Computed values

L12 Pd3Ag by r2SCAN meta-GGA (remark: doubtful) → mean magnitude of the group velocity on the Fermi surface 3.096 10⁵ m/s
ZnAgAl2 (space group P4/mmm) by DFT-LDA (remark: doubtful) → mean magnitude of the group velocity on the Fermi surface 10.85 10⁵ m/s